Calculated properties

Within r2SCAN, Hf2MnPt in P4/mmm is found to have a volume per atom of 17.8 Å^3/atom.